TPSS run on AlB2-type HfB2 (space group P6/mmm) finished: cell volume V = 29.47 Å³, number of atoms in the cell = 3, volume per atom = 9.823 Å³
HSEsol run on La3Mg4Cd4Hf2Ta3O24 (space group P1) finished: cell volume = 482.0 Å³, number of formula units Z = 1
PBEsol run on SrCaTl (space group No. 62) finished: unit-cell volume = 415.2 Å³, number of formula units Z = 4
PBEsol run on CdZn7Te8 (space group No. 156) finished: volume of the unit cell = 458.5 Å³, number of formula units Z = 1, volume per atom = 28.66 Å³
r²SCAN run on TlBH4 (space group No. 216) finished: cell volume V = 312.2 Å³, number of formula units Z = 4
HISS run on Sr4AsBiO (space group I4mm) finished: unit cell volume = 415.7 Å³, number of atoms in the cell = 14, volume per atom = 29.69 Å³
r²SCAN run on Ta3Cr (space group No. 223) finished: volume of the conventional unit cell (8 atoms) = 136.4 Å³, volume per atom = 17.05 Å³
PBEsol run on Ca6Mg2CN (space group No. 123) finished: unit cell volume (Z = 1) = 254.4 Å³
LDA run on MgSiS3 (space group No. 148) finished: unit cell volume (hexagonal axes) = 515.6 Å³, number of atoms in the cell = 30, volume per atom = 17.19 Å³
r2SCAN+SOC run on BaMgAl (space group I4/mmm) finished: cell volume (Z = 4) = 384.0 Å³, volume per atom = 32.00 Å³
HSE06 run on Cu2O(SO4) (space group No. 15) finished: cell volume V (Z = 4) = 348.8 Å³
LDA run on NbRuPdCu (space group No. 47) finished: cell volume = 54.76 Å³, number of formula units Z = 1, volume per atom = 13.69 Å³